Simulation summary

Formula & Symmetry & Theory & Result \\
\hline
Ca3CuIn3Ge2 & P-62m, #189 & DFT (r2SCAN) & conventional cell volume (Z = 1) 205.9 Å³ \\
Pd3AsSe & C2/m, #12 & DFT (PBEsol) & conventional cell volume 348.1 Å³; number of atoms in the cell 20 \\
CdFe2O4 & Imma, #74 & PET-OMat-S (machine-learned potential) & conventional cell volume (28 atoms) 344.2 Å³ \\
Al2Cu & P-3m1, #164 & DFT (r2SCAN) & conventional cell volume 42.69 Å³; number of atoms in the cell 3 \\
rhombohedral BaBiO3 & - & hybrid DFT (HSE06) & conventional cell volume (hexagonal axes) 493.0 Å³; number of formula units Z 6 \\
WPd4 & I4/m & DFT (PBEsol) & conventional cell volume (Z = 2) 145.3 Å³ \\
Sc2CuSi & Amm2 & DFT (r2SCAN) & conventional cell volume (Z = 2) 146.2 Å³ \\
Ti2Si4C5 & R-3m, #166 & rVV10 & conventional cell volume (hexagonal axes) 363.8 Å³; number of atoms in the cell 33 \\
CaYTe2 & P4/mmm & r2SCAN+rVV10 & conventional cell volume (Z = 1) 119.9 Å³ \\
Mo2VRh & P4/mmm, #123 & PET-OMat-S (machine-learned potential) & conventional cell volume (4 atoms) 58.99 Å³ \\
In2AlP2As & Cm, #8 & DFT (PBEsol) & conventional cell volume 587.2 Å³; number of atoms in the cell 24; volume per atom 24.47 Å³ \\
HgAs2O6 & P-31m, #162 & r2SCANh & conventional cell volume (Z = 1) 102.2 Å³; volume per atom 11.36 Å³ \\